r²SCAN+rVV10 run on monoclinic germanium phosphide (space group C2/m), (20-1) surface, P termination above 2 P finished: calculated gap at face = 0.71 eV
r2SCAN meta-GGA run on Mn2Fe(CN)6 (manganese ferrocyanide) (space group P-31m), (10-11) surface, half a plane of N termination above C, half a plane of N and MnC finished: calculated gap at face = 2.60 eV
r2SCAN meta-GGA run on Bi2Sr2O7 (space group Imma), (001) surface, half a plane of O termination above half a plane of Sr2Bi2, half a plane of O and O finished: calculated gap at face = 0.00 eV
r²SCAN+U run on NiSeO3 (nickel selenite) (space group Pnma), (100) surface, 2 O termination above O finished: calculated gap at face = 2.68 eV
r²SCAN+rVV10 run on SnSiS3 (space group P2_1/c), (110) surface, Sn termination above 3 S finished: calculated gap at face = 2.03 eV
r2SCAN meta-GGA run on In2MgF4 (space group C2/c), (100) surface, In termination above F finished: calculated gap at face = 1.29 eV
r2SCAN meta-GGA run on Cu2SiSe2S (space group Cmc2_1), (310) surface, Se (out of SiSe2S) termination above Cu, SiSeS (out of SiSe2S) and Cu finished: calculated gap at face = 0.99 eV
r2SCAN meta-GGA run on RbSbF6 (rubidium hexafluoroantimonate) (space group R-3), (11-20) surface, F termination above F and F finished: calculated gap at face = 6.10 eV